formula & space group & case & functional & calculated E$_{gap}$ [eV] \\
\hline
C$_{24}$H$_{20}$N$_4$O$_4$ & P$\bar{1}$, No. 2 & - & HSE06 & 3.12 \\
ZrHfGeS$_6$ & P3m1, No. 156 & at the lattice parameters of ZrTiGeS$_6$ & r²SCAN+rVV10 & 0.53 \\